Computed values

Formula	Space group	Case	Theory	Calculated energy gap of the photodiode's absorbing layer [eV]
Mg1 P2 Sn1	P41212, no. 92	wavelength: 470, thickness: 500, diameter: 20, bias: 1.2, gap: HSE06, bands: semilocal	HSE06, with r2SCAN's spin-orbit correction	1.93